DFT results

r2SCAN+SOC run on Hg3TeS2F6 (#164) finished: energy separation of the spin-split valence bands = 0.00 meV, valence-band spin-splitting constant = 0.00 eV Å, conduction-electron spin splitting = 0.00 meV, conduction-band spin-splitting coefficient α = 0.00 eV Å
r2SCAN meta-GGA run on NbNi3 (#59) finished: rigidity modulus = 84.0 GPa, modulus of elasticity = 225 GPa, Poisson's ratio = 0.34, ρ = 9.28 g/cc, modulus of hydrostatic compression = 231 GPa, elastic anisotropy index Aᵁ = 0.41
r2SCAN meta-GGA run on V2CrSi6 (C222) finished: calculated band gap = 0.00 eV
HSE06 hybrid DFT run on PdF2-type nickelous fluoride (#205) finished: calculated band gap = 5.92 eV; vs experiment: NiF2 (P42/mnm): band gap = 9.0 eV
r2SCAN meta-GGA run on GaMo3S6 (#44) finished: splitting of the top two valence bands = 0.00 eV
rMS-RPBEl run on Rb2FeRuO6 (#160) finished: calculated band gap = 0.00 eV
r2SCAN+SOC run on CaPd(BO3)2 (#148), n-type conduction finished: largest ratio of power factor to scattering time at 300 K = 25 ×10¹⁰ W/(m K² s), largest ratio of power factor to scattering time at 600 K = 28 ×10¹⁰ W/(m K² s), largest ratio of power factor to scattering time at 900 K = 26 ×10¹⁰ W/(m K² s)
r2SCAN+rVV10 run on Ta2IrTe6 (C2/m) finished: 46 component of the elastic stiffness tensor in Voigt notation = 3.9 GPa
HSE12s run on TiCu3 (#139), lattice fixed to that of TiAl3 finished: wavenumber of the lowest-lying optical phonon at the Brillouin zone centre (negative if imaginary) = 74.38 cm-1
HSE06 hybrid DFT run on Ga3Al2P3S3 (#25), (0 1 0)-oriented surface, terminated by S over Al, from the bulk band edges finished: surface IP = 7.07 eV
r2SCAN meta-GGA run on Ta2GaC MAX phase (#194) finished: B_0 = 211 GPa
r2SCAN meta-GGA run on Y6FeSn2 (#189) finished: on-site magnetic moment m_Fe = -2.93 μB, on-site magnetic moment m_Sn = -0.03 μB
r2SCAN meta-GGA run on Nd3CuSnS7 (#173) (remark: signs depend on the cell's orientation) finished: ionic contribution to the Pockels coefficient r33 = 1.58 pm/V, ionic contribution to the Pockels coefficient r13 = -1.17 pm/V, ionic contribution to the Pockels coefficient r51 = -0.68 pm/V, ionic contribution to the Pockels coefficient r41 = -0.08 pm/V
r2SCAN meta-GGA run on Ca3Ag2Al9 (Immm) finished: plasma frequency ω_p = 3.22 eV, Fermi-surface rms average of v_F = 6.37 ×10⁵ m/s, ρ_0 × λ = 31.7 ×10⁻¹⁶ Ω m², min. plasma freq. = 2.71 eV, Drude plasma energy (maximum over directions) = 3.96 eV, electrical resistivity times electron mean free path (ρ·λ) for transport along the best axis = 21.1 ×10⁻¹⁶ Ω m²
GGA-PBEsol run on Pt8Te (I4/mmm) finished: B_0 = 249 GPa
HSE06 hybrid DFT run on Ag2UO2F4 (#12) finished: calculated band gap = 3.62 eV
r2SCAN+U+rVV10 run on Li2MnBr6 (R-3) finished: on-site magnetic moment m_Mn = 3.57 μB, on-site magnetic moment m_Br = -0.10 μB
r2SCAN meta-GGA run on Ca3P14 (#14) finished: 44 component of the elastic stiffness tensor in Voigt notation = 5.6 GPa, 55 component of the elastic stiffness tensor in Voigt notation = 18.8 GPa, 66 component of the elastic stiffness tensor in Voigt notation = 12.2 GPa, 15 component of the elastic stiffness tensor in Voigt notation = -7.0 GPa, 25 component of the elastic stiffness tensor in Voigt notation = 5.2 GPa, 35 component of the elastic stiffness tensor in Voigt notation = 3.0 GPa
r2SCAN meta-GGA run on CuV(PO4)2 (#11), at T = 300 K finished: phonon thermal conductivity in the a direction inside one 100 nm grain = 3.4 W/(m·K), grain-interior phonon thermal conductivity parallel to b at 100 nm grain size = 5.3 W/(m·K), c-axis κ_ph within one 100 nm crystallite = 4.2 W/(m·K)
r2SCAN with HSE06 band edges run on La4Zr3O12 (#1), hydrogen interstitial, optimal growth conditions for forming the defect finished: E_f(q = +1, E_F = E_VBM) = -2.41 eV, E_f(q = -1, E_F = E_VBM) = 4.27 eV
r2SCAN meta-GGA run on BaCa2Ge4 (Immm) finished: Ge–Ge nearest-neighbor distance = 2.55 angstrom, shortest Ca–Ge bond length = 3.04 angstrom, shortest Ba–Ge bond length = 3.44 angstrom
r2SCAN+rVV10 run on I4/mcm W5Si3(100) on Fm-3m PbSe(100) (remark: this method failed a lab check: work of separation) finished: work of separation W_sep = 1.49 J m-2
r2SCAN meta-GGA run on Cu3Au-type Pt3Zn finished: Pt RMS displacement per axis at 0 K = 0.031 angstrom, Zn RMS displacement per axis at 0 K = 0.044 angstrom
r2SCAN meta-GGA run on Hf6PtIn2 (P-62m) finished: unscreened free-electron (Drude) plasma energy = 3.80 eV, minimum principal-axis bare plasma energy ħω_p,min = 1.77 eV, lowest plasmon frequency = 14.73 eV, solar absorptance at zero transmittance = 46 %, visible light transmittance of a 10 nm film = 24 %, spectral width of the hyperbolic regime = 0.00 eV